DFT results

PBEsol run on K3NbO4 (Imm2) finished: E_f = -2.15 eV atom⁻¹
r2SCAN run on tetragonal MgZr3Zn4 intermetallic (I4/mmm, no. 139) finished: E_f = -0.29 eV atom⁻¹
r2SCAN run on Sr2CuGa3Sn4 (P-4m2) finished: E_f = -0.32 eV atom⁻¹
r2SCAN run on Nb6Pd5Au (Immm) finished: E_f = -0.29 eV atom⁻¹
PBE+U run on orthorhombic Eu3Fe4Ge4 (europium iron germanide) (Immm, no. 71) finished: E_f = -0.18 eV atom⁻¹
r2SCAN+U run on triclinic Na2LiNi3O6 (sodium lithium nickel oxide) (P-1, no. 2) finished: E_f = -1.39 eV atom⁻¹
r2SCAN+U+rVV10 run on monoclinic MnV5I12 (manganese vanadium iodide) (C2/m, no. 12) finished: E_f = -0.79 eV atom⁻¹
r2SCAN run on tetragonal PbS2 (lead sulfide) (I4/mcm, no. 140) finished: E_f = -0.40 eV atom⁻¹